DFT results

Q: What does r2SCAN give for ScZr3C2 (P2/m)?
A: The total spin moment is 0.00 μB per formula unit.